DFT results

| crystal | symmetry | method | result |
|---|---|---|---|
| Cs2LuGaO4 | P1 | r²SCANh | unit cell volume (24 atoms) 523.9 Å³; volume per atom 21.83 Å³ |
| WHfSe4 | Cm | optB88-vdW | unit cell volume 278.8 Å³; number of formula units Z 2 |
| YZn | Cmcm | HSE | unit cell volume (8 atoms) 191.6 Å³ |
| Cs6RbKAu4P4 | Cm | PET-MAD-S 1.6 (machine-learned potential) | unit cell volume 1084 Å³; number of formula units Z 2 |
| CeThSi4 | P6/mmm | GGA-PBE | unit cell volume (Z = 1) 120.7 Å³; volume per atom 20.11 Å³ |
| LuGaTe3 | Cmc21 | HSE06+D3(BJ) | unit cell volume 623.5 Å³; number of formula units Z 4 |
| YInS3 | P212121 | r²SCAN | unit cell volume 442.6 Å³; number of formula units Z 4; volume per atom 22.13 Å³ |
| IrRh5Co8 | C2 | GGA-PBEsol | unit cell volume (28 atoms) 333.8 Å³ |
| HfTa5C6 | P-3m1 | GGA-PBEsol | unit cell volume 133.8 Å³; number of atoms in the cell 12; volume per atom 11.15 Å³ |
| AlIn4P4Sb | P1 | GGA-PBEsol | unit cell volume (10 atoms) 258.6 Å³ |
| InAlPSb | R3m | GGA-PBE | unit cell volume (hexagonal axes) 336.3 Å³; number of atoms in the cell 12 |
| LaRhGa4 | Cmcm | r²SCAN+rVV10 | unit cell volume (Z = 4) 451.4 Å³ |
| Ba3HfGeO7 | I4mm | r²SCAN | unit cell volume (24 atoms) 354.8 Å³ |
| Ga2PCl | R3m | rev-vdW-DF2 | unit cell volume (hexagonal axes, 12 atoms) 305.5 Å³; volume per atom 25.46 Å³ |
| AlGa3N4 | Pc | GGA-PBE | unit cell volume (16 atoms) 183.6 Å³ |
| YOsB2 | Pnma | r²SCAN | unit cell volume (Z = 4) 199.0 Å³ |
| hcp Co | P63/mmc | HSE06+D3 | unit cell volume 22.66 Å³; number of atoms in the cell 2 |
| Mg2Ni3As | R-3m | GGA-PBEsol | unit cell volume (hexagonal axes) 240.4 Å³; number of atoms in the cell 18 |
| TiHfTaGe6 | P2 | SevenNet-0 (machine-learned potential) | unit cell volume (Z = 1) 150.4 Å³; volume per atom 16.71 Å³ |
| ZnBe2N2 | P-3m1 | r²SCAN | unit cell volume 38.50 Å³; number of formula units Z 1; volume per atom 7.700 Å³ |
| Ca2AgGe | Amm2 | GGA-PBEsol | unit cell volume 198.4 Å³; number of atoms in the cell 8 |
| Mg4Zn3O7 | R3m | r²SCAN | unit cell volume (hexagonal axes) 397.8 Å³; number of formula units Z 3; volume per atom 9.471 Å³ |
| rock-salt EuSe | Fm-3m | r²SCAN+rVV10 | unit cell volume (8 atoms) 224.6 Å³ |
| Pb2SnTiO6 | P4mm | GGA-PBE | unit cell volume 138.4 Å³; number of atoms in the cell 10; volume per atom 13.84 Å³ |
| Rb2Mn5S6 | Cm | r²SCAN | unit cell volume (26 atoms) 670.0 Å³; volume per atom 25.77 Å³ |
| BaCaF2 | R-3m | GGA-PBEsol | unit cell volume (hexagonal axes) 306.5 Å³; number of formula units Z 3 |
| Mg4CoFe10O20 | I41/a | r²SCAN+U | unit cell volume 1518 Å³; number of atoms in the cell 140 |
| Nb2WRh3Al6 | Cmmm | MS-PBEl | unit cell volume 353.2 Å³; number of atoms in the cell 24; volume per atom 14.72 Å³ |
| Sn3Ge5 | P-43m | GFN1-xTB (tight binding) | unit cell volume 216.8 Å³; number of formula units Z 1; volume per atom 27.11 Å³ |
| Ca3IrSn3 | C2/m | r²SCAN | unit cell volume 748.2 Å³; number of atoms in the cell 28; volume per atom 26.72 Å³ |
| Cs4RhO4 | C2/m | GGA-PBEsol | unit cell volume (18 atoms) 427.5 Å³ |
| CdZnGe2Sb4 | I-4 | HSE | unit cell volume 481.2 Å³; number of atoms in the cell 16 |